crystal; symmetry; functional; valence-band separation Ev1 − Ev2 [eV]
AgRb3O3; P-1, #2; r²SCAN; 0.00
RbSbClF3; P-1, #2; r²SCAN; 0.16
ThPd2Ba3O9; P-3m1, #164; r²SCAN; 0.00
DyYO2CN2; P3m1, #156; r²SCAN; 0.00
ZnBiF5; C2/c, #15; r²SCAN; 0.59
TiNpTlO6; P312, #149; r²SCAN; 0.53
PtCaTeO6; P-31c, #163; r²SCAN; 0.00
CaMg2Al6O12; P-6; r²SCAN; 0.00